Q: What does VASP (PBE) give for C incorporated in Si(001) at ε = −1.5% under Sb exposure with Δμ(Sb) = −0.45 eV?
A: The surface free energy is 0.801 J/m^2, the clearing chemical potential is -0.863 eV, the distance to the nearest phase boundary is 0.41 eV and the energy change upon segregation ΔE_seg is 0.218 eV.

Q: What does VASP (PBE) give for Si incorporated in Ge(001) at ε = +0.5% under Sb exposure with Δμ(Sb) = −0.2 eV?
A: The surface free energy is 0.402 J/m^2, the clearing chemical potential is -0.639 eV, the distance to the nearest phase boundary is 0.44 eV and the energy change upon segregation ΔE_seg is 0.0542 eV.